## hexagonal BaZrSe3 in P63/mmc
r2SCAN+rVV10 results
states at the Fermi level per eV per atom of its element (Ba 5d): 0.003
states at the Fermi level per eV per atom of its element (Zr 4d): 0.030
states at the Fermi level per eV per atom of its element (Se 4p): 0.057

## CmH2Cl in P-3m1
r2SCAN+rVV10 results
distance to the next valence band of its spin: 1.06 eV